According to DFT-PBEsol, InGa$_2$Se$_2$ (space group R3m, No. 160) has a heat of formation of -0.3 eV atom⁻¹.

At the DFT-r2SCAN level, CoMnFeCrN$_4$ (space group I$\bar{4}$, No. 82) shows a heat of formation of -0.3 eV atom⁻¹.

According to r²SCAN+U, Ti$_4$BCl$_6$ (space group P$\bar{4}$2$_1$m, No. 113) has a heat of formation of -1.5 eV atom⁻¹.

At the DFT-r2SCAN level, YSi$_5$ (space group Pm, No. 6) shows a heat of formation of -0.3 eV atom⁻¹.

As measured, GeTe (R3m) has a formation enthalpy of -7.8 kcal/mol (298 K). At the vdW-DF-cx level, α-GeTe (space group R3m) shows a heat of formation of -0.1 eV atom⁻¹.

According to DFT-r2SCAN, MnCo$_3$ (space group P4/mmm, No. 123) has a heat of formation of -0.1 eV atom⁻¹.

According to DFT-r2SCAN, NaBiTi$_2$O$_6$ (space group R3, No. 146) (remark: doubtful: two programs disagree under PBEsol) has a heat of formation of -2.6 eV atom⁻¹.

At the DFT (LDA) level, CdPbSeTe (space group P3m1) (remark: doubtful: it includes the strain energy of another functional's geometry) shows a heat of formation of -0.3 eV atom⁻¹.

According to DFT-r2SCAN, Al$_2$SnSi$_2$ (space group I4$_1$/amd, No. 141) has a heat of formation of 0.2 eV atom⁻¹.

At the DFT-r2SCAN level, Y$_2$Zr$_2$N$_3$ (space group C2/m, No. 12) shows a heat of formation of -1.7 eV atom⁻¹.

According to DFT-PBEsol, BaCeMn$_2$O$_6$ (space group P4/mmm, No. 123) has a heat of formation of -2.5 eV atom⁻¹.

According to rSCAN, ScPt$_2$Cu (space group I4/mmm, No. 139) (remark: doubtful: it includes the strain energy of another functional's geometry) has a heat of formation of -0.9 eV atom⁻¹.

At the DFT-HSE06 level, HfTa$_2$WO$_{10}$ (space group P4mm, No. 99) shows a heat of formation of -2.7 eV atom⁻¹.

According to r²SCAN+rVV10, LiSr$_2$CuAs$_2$ (space group Pmmn, No. 59) has a heat of formation of -1.1 eV atom⁻¹.

At the DFT-r2SCAN level, RbZn$_2$I$_5$ (space group C2, No. 5) shows a heat of formation of -1.1 eV atom⁻¹.

In the lab, WTe2 (Pmn21) shows a formation enthalpy of -38 kJ/mol (single crystal, 298.15 K, fluorine combustion calorimetry). According to vdW-DF-cx, 2H-WTe2 (space group P63/mmc) has a heat of formation of -0.1 eV atom⁻¹.

At the DFT-PBEsol level, RuNi$_6$Cu$_5$ (space group Immm, No. 71) shows a heat of formation of 0.1 eV atom⁻¹.

According to DFT-r2SCAN, CoZn2Si (space group F-43m) has a heat of formation of 0.2 eV atom⁻¹.

According to DFT-r2SCAN, Sc$_2$CrAl$_3$ (space group R$\bar{3}$m, No. 166) has a heat of formation of -0.5 eV atom⁻¹.

According to DFT-r2SCAN, K2SrBeI4Br2 (space group C2/c) has a heat of formation of -1.6 eV atom⁻¹.

According to DFT-r2SCAN, TaNbN (space group P4/nmm) has a heat of formation of -0.8 eV atom⁻¹.

At the DFT (LDA) level, HfW$_2$O$_8$ (space group P$\bar{3}$m1, No. 164) (remark: doubtful: it includes the strain energy of another functional's geometry) shows a heat of formation of -2.7 eV atom⁻¹.

At the DFT-r2SCAN level, Sr$_3$NiAu (space group C2/m, No. 12) shows a heat of formation of -0.3 eV atom⁻¹.

At the r²SCAN+D3(BJ) level, BaSrHf3S8 (space group Cm) shows a heat of formation of -2.1 eV atom⁻¹.

According to DFT-r2SCAN, Pt$_3$Cu$_3$Ga$_2$ (space group Pmmm, No. 47) has a heat of formation of -0.4 eV atom⁻¹.

At the SG4 level, Cs2NaLuF6 (space group Fm-3m) shows a heat of formation of -3.2 eV atom⁻¹.

According to DFT-r2SCAN, LaAuO$_3$ (space group Pbcm, No. 57) has a heat of formation of -2.1 eV atom⁻¹.

According to DFT-r2SCAN, PaCo6Si4 (space group P-6m2) has a heat of formation of -0.5 eV atom⁻¹.

According to DFT-r2SCAN, Au$_4$In$_3$Ga$_4$ (space group Immm, No. 71) has a heat of formation of -0.2 eV atom⁻¹.

At the DFT-r2SCAN level, Rb$_3$PbIn$_3$O$_8$ (space group R$\bar{3}$m, No. 166) shows a heat of formation of -1.6 eV atom⁻¹.

According to MACE-MPA-0 (machine-learned potential), KU$_2$S$_6$ (space group Immm, No. 71) has a heat of formation of -1.2 eV atom⁻¹.

In the lab, ZnP2 (phase not stated) shows a formation enthalpy of -101.7 kJ/mol (298 K). At the DFT-HSE06 level, ZnP$_2$ (space group P6$_3$/mmc, No. 194) shows a heat of formation of 0.2 eV atom⁻¹.